Computed values

TlBa2AcO5 (space group Cmc2_1, no. 36) was studied in DFT (r2SCAN), where its average Bader charge of Tl equals 1.39 e, its average Bader charge of Ba equals 1.54 e, its average Bader charge of Ac equals 2.19 e and its average Bader charge of O equals -1.33 e. AgGa5S8 (space group P-42m, no. 111) was studied in DFT (r2SCAN), where its dominant Raman mode frequency equals 281 cm^-1, its area % of the strongest Raman peak equals 23, its Raman efficiency dS/dΩ of the most intense line equals 780 ×10⁻⁹ per cm per sr, its total Raman efficiency S_tot equals 3300 ×10⁻⁹ per cm per sr and its mean optical dielectric constant equals 5.63. LaZnInTe3 (space group Cmcm, no. 63) was studied in r2SCAN+rVV10, where its elastic stiffness C44 equals 0.3 GPa, its elastic stiffness C55 equals 18.8 GPa and its elastic stiffness C66 equals 20.1 GPa. Zr2Co2Ir2ZnIn (space group P-4m2, no. 115) was studied in DFT (r2SCAN), where its ε2 at 0.5 eV excluding the intraband (Drude) term equals 34, its ε2 at 0.75 eV excluding the intraband (Drude) term equals 37, its ε2 at 1 eV excluding the intraband (Drude) term equals 22, its ε2 at 1.25 eV excluding the intraband (Drude) term equals 16, its ε2 at 1.5 eV excluding the intraband (Drude) term equals 16 and its ε2 at 2 eV excluding the intraband (Drude) term equals 17. Within DFT (r2SCAN), Tl2PtF5 (space group Immm, no. 71) is found to have a hull distance of 99 meV atom⁻¹, a cohesive energy of 3.49 eV atom⁻¹ and a volumetric mass density of 7.86 g cm⁻³. A bismuth-for-lead substitution in Pb2(BO3)Br (space group P321, no. 150) (in the growth regime where the defect forms most readily) was studied in r2SCAN with HSE06 band edges (remark: further charges may be stable), where its defect formation energy at mid-gap equals 0.51 eV. Bi3CuS5 (space group C2/m, no. 12) was studied in r2SCAN + spin-orbit coupling, where its SOC-induced valence-band spin splitting equals 0.00 meV, its valence-band spin-splitting coefficient α equals 0.00 eV Å, its conduction-band spin splitting Δc equals 0.00 meV and its SOC-induced spin-splitting parameter α (conduction band) equals 0.00 eV Å. olivine-type CaYbInS4 was studied in hybrid DFT (HSE06), where its calculated minimum vertical gap between the valence and conduction bands equals 2.20 eV. Imm2 SrSi6N8(010) on Fm-3m Rb2S(111) was studied in r2SCAN+rVV10, where its separation work equals 0.297 J/m², its smallest cross-interface atomic separation equals 3.00 Å and its interface dipole potential step ΔV equals 1.23 eV. Within DFT-PBEsol, HfZr3P4 (space group P-3m1, no. 164) (strained +2.25% in shear between [11-20] and [1-100]) is found to have a density of electronic states g(E) within roughly 0.4 eV on either side of the Fermi level of 0.289 states/eV per atom, a strain energy of 1.777 meV atom⁻¹ and a shear stress of 1.407 GPa. SrPa2F11 (space group Ibam) was studied in DFT (r2SCAN), where its abs(m_spin) on Pa (SOC) equals 0.34 Bohr magnetons and its spin contribution to the total magnetic moment with SOC equals 0.85 μB per formula unit. Within PET-OMAD-S (machine-learned potential), Hf2ZrTe3H6 (space group Cm, no. 8) is found to have a mean atomic volume of 13.4 Å^3/atom.